K2CdSiSe4 in I-4 by DFT-r2SCAN (remark: doubtful) → hole effective mass (harmonic mean over directions) 1.826 m_0
AlAsO4 in Cmmm by DFT-r2SCAN → hole effective mass (harmonic mean over directions) 1.269 m_0
InSeBr in P6_3mc by PBEsol+D3 → hole effective mass (harmonic mean over directions) 0.892 m_0
In5AlP6 in Pm by BEEF-vdW → hole effective mass (harmonic mean over directions) 0.171 m_0
Li2CaCd2Te4 in C2/m by PBEsol+D3 → hole effective mass (harmonic mean over directions) 0.431 m_0
Cu2In2SeSTe2 in C2 by DFT-r2SCAN (remark: doubtful: the gap is so narrow that the bands may be inverted) → hole effective mass (harmonic mean over directions) 0.350 m_0
NaCu3O2 in P2 by N12 (remark: doubtful) → hole effective mass (harmonic mean over directions) 2.203 m_0
Ag4In2SbAsSe8 in Cm by DFT-PBEsol (remark: doubtful) → hole effective mass (harmonic mean over directions) 0.691 m_0
NaBrF6 in R-3m by DFT-r2SCAN → hole effective mass (harmonic mean over directions) 1.579 m_0
YInO2S in P4mm by DFT-PBEsol (remark: doubtful) → hole effective mass (harmonic mean over directions) 0.667 m_0
RbNa2YCl6 in R3 by DFT-r2SCAN → hole effective mass (harmonic mean over directions) 3.780 m_0, Hill-averaged shear modulus G_H 7.27 GPa, Young's modulus (Voigt–Reuss–Hill average) 19.21 GPa, elastic constant C11 28.00 GPa, elastic constant C12 15.19 GPa
Fr4BiAsSb4 in Fmm2 by DFT-r2SCAN → hole effective mass (harmonic mean over directions) 0.515 m_0